Simulation summary

At the r2SCAN meta-GGA level, orthorhombic Zr7As2P2 (Imm2) shows an unscreened plasma frequency of 2.41 eV, a √⟨v_F²⟩ of 3.05 ×10⁵ m/s, a λ × ρ0 of 27.0 ×10⁻¹⁶ Ω m², a minimum plasma frequency of 1.71 eV, a highest plasma frequency ωp in any direction of 2.93 eV and a ρλ along the most favorable axis of 18.3 ×10⁻¹⁶ Ω m².

At the r2SCAN meta-GGA level, tetragonal AgPt4 (I4/mmm) shows an unscreened plasma frequency of 5.93 eV, a √⟨v_F²⟩ of 4.27 ×10⁵ m/s, a λ × ρ0 of 7.42 ×10⁻¹⁶ Ω m², a minimum plasma frequency of 4.65 eV, a highest plasma frequency ωp in any direction of 6.47 eV and a ρλ along the most favorable axis of 6.13 ×10⁻¹⁶ Ω m².